| Crystal | Space group | Functional | Remark | Bulk modulus [GPa] |
|---|---|---|---|---|
| SrTi₂O₅ | Cmcm, no. 63 | r2SCAN meta-GGA | - | 148 |
| Ba₄Se₃Te | I4/mmm, no. 139 | PET-MAD-S 1.6+D3(BJ) (machine-learned potential) | - | 38 |
| Rh₄CoSi₂ | R-3m, no. 166 | MACE-MPA-0 (machine-learned potential) | - | 224 |
| Ti₃Re₂Ga | P4/mmm, no. 123 | r2SCAN meta-GGA | - | 188 |
| GaAl₃As₄ | P-43m, no. 215 | r²SCAN+rVV10 | - | 77 |
| La₂MgSn | P4/mmm, no. 123 | r2SCAN meta-GGA | - | 46 |
| SnZrSe₂Te₂ | C2/m, no. 12 | r²SCAN+D3(BJ) | doubtful: it relaxed to a cell whose proportions differ from the given one's by over 8% | 22 |
| BaCaMg2 | P4/mmm | r2SCAN meta-GGA | - | 20 |
| YbPo | Fm-3m, no. 225 | r2SCAN meta-GGA | - | 37 |
| Y4MgRuCu2 | R-3m | r2SCAN meta-GGA | - | 70 |
| Mg₂Au₃Al | Cmmm, no. 65 | r2SCAN meta-GGA | - | 103 |
| Sr2ScInS5 | Cmc21 | r2SCAN meta-GGA | - | 46 |
| Pt₅Si | C2/m, no. 12 | r2SCAN meta-GGA | - | 199 |
| Mg₃MoN₄ | P-1, no. 2 | r2SCAN meta-GGA | - | 150 |
| monoclinic WO2 | P21/c | r2SCAN meta-GGA | - | 301 |
| BeHgGe₂As₄ | I-4, no. 82 | r2SCAN meta-GGA | - | 69 |